| Compound | Space group | Theory | Magnon bandwidth W [meV] |
|---|---|---|---|
| Cu1 Ni1 Pd1 Se4 | Imma, orthorhombic | r²SCAN | 306 |